{"formula": "LiMn3O6", "sg": "Immm", "xc": "r2SCAN", "total moment μ_tot [μB per formula unit]": 0.00}
{"formula": "intermetallic CoCu3", "sg": "Cmmm, #65", "xc": "PBE", "remark": "another spin order may be lower", "total spin moment [μB/formula unit]": 1.28}
{"formula": "intermetallic La2HfPd9", "sg": "P4/mmm, #123", "xc": "r2SCAN", "total magnetic moment per formula unit [μB]": 0.00}
{"formula": "sodium iron ruthenium oxide (Na2FeRuO6)", "sg": "R-3, #148", "xc": "HSE06", "remark": "doubtful; another spin order may be lower", "net moment [μB/formula unit]": 2.27}
{"formula": "Fe2NiRh4Sn", "sg": "I4/mmm", "xc": "r2SCAN", "magnetic moment per formula unit [μB]": 9.93}
{"formula": "intermetallic Ni3Cu2", "sg": "R-3m, #166", "xc": "LDA", "remark": "other calculations of this phase find no net moment", "net magnetic moment [μB per formula unit]": 1.37}
{"formula": "Sr3SnN", "sg": "P63/mmc", "xc": "r2SCAN+rVV10", "net magnetic moment per f.u. [μB]": 0.61}
{"formula": "Ti3VC2Sb2", "sg": "P3m1", "xc": "r2SCAN", "total spin moment [μB/formula unit]": 0.00}